HISS gives Cu substituting for Ni in UNi2P2 (I4/mmm) (1 in 10) a mean density of states in a window of roughly ±0.4 eV centred on E_F of 0.324 states/eV per atom, a spin polarisation near the Fermi level of 8.62 %, a total spin moment per cell of 12.94 μ_B and a largest local spin magnetic moment μ_spin of 2.030 μ_B.
GAM predicts that MnIr₄CuGa₂ (P4/mmm) has a mean density of states in a window of roughly ±0.4 eV centred on E_F of 0.678 states/eV per atom and a largest local spin magnetic moment μ_spin of 3.698 μ_B.
r2SCAN meta-GGA gives a vanadium-for-Sn substitution in cubic Nb₃Sn (on 1 of 8 sublattice sites) a mean density of states in a window of roughly ±0.4 eV centred on E_F of 1.011 states/eV per atom.
DFT (PBEsol) predicts that a neutral missing vanadium atom in YV₂Al₄ (I4/mmm) (28 atoms per supercell) (remark: doubtful) has a mean density of states in a window of roughly ±0.4 eV centred on E_F of 0.732 states/eV per atom, a spin polarisation near the Fermi level of -4.25 %, a total spin moment per cell of 3.195 μ_B and a largest local spin magnetic moment μ_spin of 1.135 μ_B.